Calculated properties

Task: estimate the r2SCAN result for Al5C3N (#186) (remark: signs depend on the cell's orientation).
Answer: r33^ion -1.13 pm/V, r13^ion -0.15 pm/V and r51^ion 0.00 pm/V

Q: What does r2SCAN give for ZnBeSi2N4 (#82) (remark: signs depend on the cell's orientation)?
A: The r13^ion is -0.12 pm/V, the r41^ion is 0.39 pm/V, the r63^ion is 0.41 pm/V and the r51^ion is -0.06 pm/V.

Task: estimate the r2SCAN result for CdGa4As4S (R3m) (remark: signs depend on the cell's orientation).
Answer: r33^ion 1.14 pm/V, r22^ion -0.92 pm/V, r51^ion -0.37 pm/V and r13^ion -0.32 pm/V